First-principles data

Within optB88-vdW, RbKSr2Sb2 (P4mm) is found to have a volume of the unit cell of 266.6 Å³ and a number of formula units Z of 1.
zirconium monotelluride (ZrTe) (P4/nmm) was studied in HSE06+D3(BJ), where its volume of the unit cell equals 90.49 Å³ and its number of atoms in the cell equals 4.